Calculated properties

- dithallium oxide (R-3m): rev-vdW-DF2 volume of the conventional unit cell (hexagonal axes) 425.9 Å³, number of formula units Z 6, volume per atom 23.66 Å³
- LaMn2Ge2 (I4/mmm): DFT-r2SCAN unit cell volume 197.9 Å³, number of atoms in the cell 10
- MgAgSe2O6 (C2/m): r2SCAN-L unit cell volume (20 atoms) 293.7 Å³
- gallium monoselenide (Fm-3m): OFR2 volume of the conventional unit cell 160.1 Å³, number of formula units Z 4
- andradite (Ca3Fe2Si3O12): PBEsol, at 300 K with vibrations, on the crystal relaxed again in that volume of the unit cell (160 atoms) 1770 Å³
- In3Al2Sb3As2 (R3m): DFT-PBEsol unit cell volume (hexagonal axes, 30 atoms) 892.7 Å³
- TaTiHf2Nb2Si4 (P2/m): SCAN+rVV10 volume of the conventional unit cell 160.8 Å³, number of formula units Z 1, volume per atom 16.08 Å³
- Sb4SSeTe4 (Pm): PBE+D3(BJ) volume of the unit cell 291.3 Å³, number of atoms in the cell 10, volume per atom 29.13 Å³